DFT results

With r²SCAN, we obtain for NdZn₁₁ (space group No. 221) a unit-cell volume (Z = 3) of 571.7 Å³ and a volume per atom of 15.88 Å³.
With r2SCANh, we obtain for CsCuZrS₃ (space group No. 63) a unit cell volume (Z = 4) of 577.7 Å³.
With WC, we obtain for magnesium dichloride (space group No. 136) a volume of the unit cell of 129.9 Å³ and a number of atoms in the cell of 6.
Calculations on Ba₂AgLiTe₂F₂ (space group No. 115) with r²SCAN yield a unit cell volume of 198.9 Å³ and a number of atoms in the cell of 8.
With r2SCAN+D3(BJ), we obtain for beryllium telluride (space group No. 164) a conventional cell volume of 93.79 Å³ and a number of formula units Z of 2.
Calculations on Sc₅Pt₄Sn (space group No. 123) with r²SCAN yield a unit-cell volume (10 atoms) of 188.7 Å³ and a volume per atom of 18.87 Å³.
Calculations on ScRuB2 (space group Pnma) with r²SCAN yield a cell volume V of 179.0 Å³, a number of atoms in the cell of 16 and a volume per atom of 11.19 Å³.
Calculations on Al₃GaN₂As₂ (space group No. 35) with HSE yield a cell volume of 253.2 Å³ and a number of formula units Z of 2.